First-principles data

GGA-PBEsol run on YAgSe2 [P2/m] finished: softest optical mode frequency at q = 0 (negative if unstable) = 49.53 cm^-1, one-third of the trace of the high-frequency dielectric tensor = 8.632, isotropic average of the lattice thermal conductivity tensor at room temperature = 1.126 W/mK, average κ_L at room temperature (isotopically pure) = 1.129 W/mK, isotropically averaged refractive index n(λ → ∞) = 2.938